DFT results

Crystal; Space group; Method; Difference between the lowest direct and fundamental band gaps (E_dir − Eg) in DD-r2SCANH [eV]
ilmenite-type MgGeO3; R-3; DD-r²SCANH with spin-orbit coupling; 0.11
TaVO5; P4/n; DD-r²SCANH with spin-orbit coupling; 0.14
Zn3TeS2; Cc; DD-r²SCANH with spin-orbit coupling; 0.00
Cd₃Zn₇Al₄Se₁₅; P1; DD-r²SCANH with spin-orbit coupling; 0.16